Simulation summary

Crystal	Space group	Functional	Remark	Result
Pb15BiSe16	#229	r2SCAN+rVV10	-	volume of the unit cell (Z = 2) 1849 Å³; volume per atom 28.89 Å³
InGaS3	#161	PET-OMAD-S (machine-learned potential)	-	unit-cell volume (hexagonal axes, 30 atoms) 597.3 Å³; volume per atom 19.91 Å³
ordered AlAs0.75Sb0.25	#160	PET-OMAD-S (machine-learned potential)	-	cell volume V (hexagonal axes, 24 atoms) 584.6 Å³; volume per atom 24.36 Å³
CsBiSe2	R-3m	vdW-DF-C09	-	unit-cell volume (hexagonal axes, 12 atoms) 396.3 Å³
C12H23PSe	#2	r2SCAN+rVV10	-	volume of the unit cell (Z = 2) 603.1 Å³; volume per atom 8.150 Å³
CrMoO4	#15	r2SCAN+U	-	unit cell volume 288.5 Å³; number of formula units Z 4
CsKRb3F5	#8	DFT (PBEsol)	-	unit cell volume 444.8 Å³; number of atoms in the cell 20
Li2Mg5Ga4Te12	#1	DFT (r2SCAN)	-	unit-cell volume 783.4 Å³; number of formula units Z 1; volume per atom 34.06 Å³
ScTi2Nb3Mo3Ga3	#35	DFT (PBEsol)	doubtful: it relaxed to a cell whose proportions differ from the given one's by over 8%	conventional cell volume 387.0 Å³; number of formula units Z 2
Ni2FeAl	#225	TM	-	cell volume 182.4 Å³; number of atoms in the cell 16
Lu3PdAl5	P-62m	DFT (r2SCAN)	-	volume of the conventional unit cell (9 atoms) 174.5 Å³; volume per atom 19.39 Å³
TaW	#67	PET-OMAD-S (machine-learned potential)	-	volume of the conventional unit cell 132.8 Å³; number of atoms in the cell 8
MgZn2-type ScOs2	-	DFT (r2SCAN)	-	unit-cell volume (Z = 4) 198.5 Å³
RbNaBeF4	#143	DFT (r2SCAN)	-	cell volume 197.1 Å³; number of atoms in the cell 14
Mg4HgSe5	I4/mmm	PET-OMat-S (machine-learned potential)	-	volume of the conventional unit cell 438.8 Å³; number of formula units Z 2
ScHfZr6	#187	DFT (PBEsol)	-	unit cell volume (Z = 1) 179.0 Å³